ZrIr2Zn (P4/mmm) by r²SCAN+SOC -> unit-cell volume (4 atoms) 62.04 Å³, volume per atom 15.51 Å³
SrPb4 (I4/mmm) by r²SCAN -> unit-cell volume 355.3 Å³, number of formula units Z 2
MnFeB2 (Pmmn) by PBEsol -> unit-cell volume (8 atoms) 63.04 Å³
D022 TaGa3 by PET-OMat-S (machine-learned potential) -> unit-cell volume (8 atoms) 128.2 Å³
rock-salt CaSe by r²SCAN -> unit-cell volume 209.9 Å³, number of formula units Z 4, volume per atom 26.24 Å³
V2Ag3 (I4/mmm) by r²SCAN -> unit-cell volume (Z = 2) 155.6 Å³, volume per atom 15.56 Å³
Sc2SeS2 (R-3m) by HSE06+D3 -> unit-cell volume (hexagonal axes) 319.1 Å³, number of formula units Z 3
MoRuAu (Fmm2) by N12 -> unit-cell volume 187.0 Å³, number of atoms in the cell 12
NbPt7B (P4/mcc) by r²SCAN+rVV10 -> unit-cell volume 534.6 Å³, number of atoms in the cell 36
Ni5AlAs (P4/mmm) by r²SCAN -> unit-cell volume (Z = 1) 82.88 Å³
Mn3S2Se (P63mc) by PET-OMat-S (machine-learned potential) -> unit-cell volume 284.4 Å³, number of formula units Z 2, volume per atom 23.70 Å³
Sr4NiPd3In4 (Pm) by SevenNet-l3i5 (machine-learned potential) -> unit-cell volume (12 atoms) 302.7 Å³
CuAl2S3I (Cm) by HSE06 -> unit-cell volume 317.1 Å³, number of formula units Z 2
Bi2O2Se (I4/mmm) by PBEsol -> unit-cell volume 182.4 Å³, number of atoms in the cell 10
TiNbC (P3m1) by PBEsol -> unit-cell volume 39.64 Å³, number of atoms in the cell 3
Pd5S2 (C2/c) by r²SCAN -> unit-cell volume 426.8 Å³, number of formula units Z 4, volume per atom 15.24 Å³